DFT results

With r²SCAN, we obtain for Y₁₂Ni₆Sn (211) [Im3̄] (terminated by Y over half a layer of Y and Ni) an azimuthally averaged tensile surface stress of 0.8 N/m.

With HSE06, we obtain for Pt₆Al₅In₃Si [R3] a calculated bandgap of 0.00 eV.

Calculations on GaCrSnO₆ [P4₂nm] with r2SCAN+U (remark: may be too low, without LO-TO splitting) yield a maximum phonon wavenumber of 782 1/cm.

With HSE06, we obtain for B3As2Sb [I-4m2] (+1% biaxial strain in the (001) plane) a calculated bandgap of 1.42 eV.

Calculations on MgIn₂Ga₃ [C2/c] with r²SCAN yield an interband imaginary permittivity ε″ at 3 eV of 6.5 and an interband imaginary permittivity ε″ at 5 eV of 1.3.

With r²SCAN, we obtain for Sm₂SiO₄Te [Pbcm] a C44 of 57.0 GPa, a C55 of 54.2 GPa and a C66 of 60.0 GPa.

With r2SCAN+U, we obtain for Li3Co3MnO8 [C2/m] a formation energy from the elements of -1.72 eV/atom.

Calculations on Co₃IrTe₈ [C2/m] with r2SCAN+rVV10 yield a Co 3d projected DOS at the Fermi level (states/eV per Co atom) of 0.47, an Ir 5d projected DOS at the Fermi level (states/eV per Ir atom) of 0.44, a Te 5s projected DOS at the Fermi level (states/eV per Te atom) of 0.012 and a Te 5p projected DOS at the Fermi level (states/eV per Te atom) of 0.42.

Calculations on PtPbSe [Pca2₁] with PBEsol (remark: without LO-TO splitting) yield a top zone-centre optical mode of 207 1/cm.

With r2SCAN+rVV10, we obtain for KTl2BiBr6 [R3] a formation energy from the elements of -1.09 eV/atom.

With HSE06, we obtain for a randomly substituted solid solution of Sb₂S₁.₁₂₅Se₁.₈₇₅ [Pnma] a calculated bandgap of 1.59 eV.

With r²SCAN, we obtain for V₄Fe₅Ge [P4/mmm] (remark: doubtful) a volume of 12.6 Å³ per atom.